{"formula": "tetragonal Sn2RuNiNb2", "sg": "I-42d, tetragonal", "case": "at 600 kelvin", "xc": "r2SCAN", "wavenumber below which vibrational modes carry 50% of the heat current [1/cm]": 68, "wavenumber below which vibrational modes carry 90% of the heat current [1/cm]": 166}
{"formula": "tetragonal Bi2DyO4I", "sg": "P4/mmm, tetragonal", "case": "at 600 kelvin", "xc": "r2SCAN", "wavenumber below which vibrational modes carry 50% of the heat current [1/cm]": 63, "wavenumber below which vibrational modes carry 90% of the heat current [1/cm]": 306}
{"formula": "tetragonal Sn2ZnMgAs4", "sg": "I-4, tetragonal", "case": "at 300 kelvin", "xc": "r2SCAN+rVV10", "wavenumber below which vibrational modes carry 50% of the heat current [1/cm]": 37, "wavenumber below which vibrational modes carry 90% of the heat current [1/cm]": 83}
{"formula": "betaI-CoLi2SiO4", "case": "at 600 kelvin", "xc": "r2SCAN+U", "wavenumber below which vibrational modes carry 50% of the heat current [1/cm]": 69, "wavenumber below which vibrational modes carry 90% of the heat current [1/cm]": 123}
{"formula": "rhombohedral La2OSeF2", "sg": "R-3m, rhombohedral", "case": "at 600 kelvin", "xc": "r2SCAN", "wavenumber below which vibrational modes carry 50% of the heat current [1/cm]": 63, "wavenumber below which vibrational modes carry 90% of the heat current [1/cm]": 138}
{"formula": "monoclinic Ti2Lu2O7", "sg": "C2/m, monoclinic", "case": "at 600 kelvin", "xc": "r2SCAN", "wavenumber below which vibrational modes carry 50% of the heat current [1/cm]": 53, "wavenumber below which vibrational modes carry 90% of the heat current [1/cm]": 344}
{"formula": "rhombohedral MgCu2O4", "sg": "R3m, rhombohedral", "case": "at 600 kelvin", "xc": "r2SCAN", "wavenumber below which vibrational modes carry 50% of the heat current [1/cm]": 72, "wavenumber below which vibrational modes carry 90% of the heat current [1/cm]": 179}
{"formula": "wolframite-type WNiO4", "case": "at 600 kelvin", "xc": "r2SCAN+U", "wavenumber below which vibrational modes carry 50% of the heat current [1/cm]": 73, "wavenumber below which vibrational modes carry 90% of the heat current [1/cm]": 293}
{"formula": "Ba2CaCu2HgO6", "sg": "P4/mmm", "case": "at 300 K", "xc": "r2SCAN", "wavenumber below which vibrational modes carry 50% of the heat current [1/cm]": 66, "wavenumber below which vibrational modes carry 90% of the heat current [1/cm]": 299}
{"formula": "trigonal MgAs2O6", "sg": "P-31m, trigonal", "case": "at 600 kelvin", "xc": "r2SCAN", "wavenumber below which vibrational modes carry 50% of the heat current [1/cm]": 127, "wavenumber below which vibrational modes carry 90% of the heat current [1/cm]": 372}
{"formula": "MnHf(AsO4)2", "sg": "I-4m2", "case": "at 300 K", "xc": "r2SCAN+U", "wavenumber below which vibrational modes carry 50% of the heat current [1/cm]": 73, "wavenumber below which vibrational modes carry 90% of the heat current [1/cm]": 178}
{"formula": "tetragonal MoY2O6", "sg": "I41/acd, tetragonal", "case": "at 300 kelvin", "xc": "r2SCAN", "wavenumber below which vibrational modes carry 50% of the heat current [1/cm]": 157, "wavenumber below which vibrational modes carry 90% of the heat current [1/cm]": 490}
{"formula": "B11 AuTi", "sg": "P4/nmm, tetragonal", "case": "at 600 kelvin", "xc": "r2SCAN", "wavenumber below which vibrational modes carry 50% of the heat current [1/cm]": 55, "wavenumber below which vibrational modes carry 90% of the heat current [1/cm]": 201}
{"formula": "trigonal PdTe2", "sg": "P-3m1, trigonal", "case": "at 300 kelvin", "xc": "r2SCAN+rVV10", "wavenumber below which vibrational modes carry 50% of the heat current [1/cm]": 62, "wavenumber below which vibrational modes carry 90% of the heat current [1/cm]": 97}
{"formula": "tetragonal ordered PtSe0.5S0.5", "sg": "P-4m2, tetragonal", "case": "at 300 kelvin", "xc": "r2SCAN", "wavenumber below which vibrational modes carry 50% of the heat current [1/cm]": 50, "wavenumber below which vibrational modes carry 90% of the heat current [1/cm]": 100}
{"formula": "trigonal RhPdBaO6", "sg": "P312, trigonal", "case": "at 600 kelvin", "xc": "r2SCAN", "wavenumber below which vibrational modes carry 50% of the heat current [1/cm]": 72, "wavenumber below which vibrational modes carry 90% of the heat current [1/cm]": 260}
{"formula": "GaSnON", "sg": "Pca21", "case": "at 300 K", "xc": "r2SCAN+rVV10", "wavenumber below which vibrational modes carry 50% of the heat current [1/cm]": 43, "wavenumber below which vibrational modes carry 90% of the heat current [1/cm]": 115}
{"formula": "double perovskite NbScBa2O6", "case": "at 600 kelvin", "xc": "r2SCAN", "wavenumber below which vibrational modes carry 50% of the heat current [1/cm]": 83, "wavenumber below which vibrational modes carry 90% of the heat current [1/cm]": 294}
{"formula": "monoclinic Sn2Cd2Sb3As", "sg": "C2, monoclinic", "case": "at 600 kelvin", "xc": "r2SCAN+rVV10", "wavenumber below which vibrational modes carry 50% of the heat current [1/cm]": 23, "wavenumber below which vibrational modes carry 90% of the heat current [1/cm]": 76}
{"formula": "triclinic PdSe6Br2", "sg": "P-1, triclinic", "case": "at 300 kelvin", "xc": "r2SCAN+rVV10", "wavenumber below which vibrational modes carry 50% of the heat current [1/cm]": 31, "wavenumber below which vibrational modes carry 90% of the heat current [1/cm]": 90}
{"formula": "rhombohedral ordered Sn0.5Ge0.5Te", "sg": "R3m, rhombohedral", "case": "at 300 kelvin", "xc": "r2SCAN+rVV10", "wavenumber below which vibrational modes carry 50% of the heat current [1/cm]": 40, "wavenumber below which vibrational modes carry 90% of the heat current [1/cm]": 68}
{"formula": "InAl2CrS6", "sg": "C2/c", "case": "at 600 K", "xc": "r2SCAN", "wavenumber below which vibrational modes carry 50% of the heat current [1/cm]": 42, "wavenumber below which vibrational modes carry 90% of the heat current [1/cm]": 154}
{"formula": "orthorhombic DySBr", "sg": "Pmmn, orthorhombic", "case": "at 600 kelvin", "xc": "r2SCAN+rVV10", "wavenumber below which vibrational modes carry 50% of the heat current [1/cm]": 48, "wavenumber below which vibrational modes carry 90% of the heat current [1/cm]": 219}
{"formula": "trigonal Mg2GeI6", "sg": "P-31m, trigonal", "case": "at 300 kelvin", "xc": "r2SCAN+rVV10", "wavenumber below which vibrational modes carry 50% of the heat current [1/cm]": 29, "wavenumber below which vibrational modes carry 90% of the heat current [1/cm]": 61}
{"formula": "tetragonal NbCoBa2O6", "sg": "I4/mmm, tetragonal", "case": "at 600 kelvin", "xc": "r2SCAN+U", "wavenumber below which vibrational modes carry 50% of the heat current [1/cm]": 89, "wavenumber below which vibrational modes carry 90% of the heat current [1/cm]": 276}
{"formula": "Y2AgZnAs2O2", "sg": "P-4m2", "case": "at 300 K", "xc": "r2SCAN", "wavenumber below which vibrational modes carry 50% of the heat current [1/cm]": 116, "wavenumber below which vibrational modes carry 90% of the heat current [1/cm]": 451}
{"formula": "cubic ordered In0.125Ga0.875As", "sg": "F-43m, cubic", "case": "at 300 kelvin", "xc": "r2SCAN", "wavenumber below which vibrational modes carry 50% of the heat current [1/cm]": 49, "wavenumber below which vibrational modes carry 90% of the heat current [1/cm]": 114}
{"formula": "melilite-type MnBa2Si2O7", "case": "at 300 kelvin", "xc": "r2SCAN+U", "wavenumber below which vibrational modes carry 50% of the heat current [1/cm]": 42, "wavenumber below which vibrational modes carry 90% of the heat current [1/cm]": 153}